1. MnGa2Se4 [I-42m, No. 121]: r2SCAN and PBEsol+U largest longitudinal e 0.06 C/m², largest longitudinal d 1.3 pC/N, largest shear d 3.0 pC/N, size of hydrostatic d 0.0 pC/N, largest longitudinal g 13.8 mV m/N, largest thickness coupling k2 0.0 %
2. ZnInGaSe2S2 [P1, No. 1]: r2SCAN largest longitudinal e 0.26 C/m², largest longitudinal d 4.0 pC/N, largest shear d 7.7 pC/N, size of hydrostatic d 0.5 pC/N, largest longitudinal g 47.4 mV m/N, largest thickness coupling k2 0.9 %